Calculated properties

crystal, symmetry, system, functional, calculated energy of the absorption threshold above the fundamental gap [eV], n at 589 nm, optical anisotropy Δn (589 nm)
Cs2SnP2, Ibam, "gap: HSE06, wavelength: 589, thickness: 500", "an independent-particle absorption spectrum (r²SCAN, shifted to HSE06's gap)", 0.37, 2.64, 0.355